Computed values

With r²SCAN, we obtain for barium tetratitanate [Pmmn] a net moment m per formula unit of 0.00 μ_B.
Calculations on Cs3Na2PuBr9 [P-3m1] with r²SCAN+rVV10 yield a net moment of 0.00 μB/formula unit.
With r²SCAN, we obtain for rutile-type PdF2 [P42/mnm] a magnetic moment of 0.00 μB per formula unit.
With rev-vdW-DF2, we obtain for Au3I2Cl [Cmme] a net magnetic moment of 0.00 μB per formula unit.
With r²SCAN, we obtain for LaNdO3 [P3m1] (remark: other calculations of this phase find no net moment) a total spin moment of 3.0 μB per formula unit.
Calculations on AcBO3 [P63mc] with r²SCAN yield a total magnetic moment of 0.00 μB per formula unit.
With r²SCAN, we obtain for Li5Sn2Ni5O12 [C2] (remark: other calculations of this phase find no net moment) a total spin moment of 9.00 μB per formula unit.
Calculations on CaRuPF [P4/nmm] with r²SCAN yield a net magnetic moment of 0.00 μB/formula unit.
With r²SCAN, we obtain for Ba8In2Sn [C2/m] a total spin moment of 2.0 μB/formula unit.
With r²SCAN+rVV10, we obtain for Al3SbAs2 [Imm2] a total magnetic moment of 0.00 μB/formula unit.
Calculations on Os2TiSn [Fm-3m] with r²SCAN+rVV10 yield a total spin moment of 0.00 μB per formula unit.
With revPBE+D3, we obtain for pyrite-type manganese diselenide (remark: D3 may have made this false; in its own antiferromagnetic order) a magnetic moment of 0.00 μB per formula unit.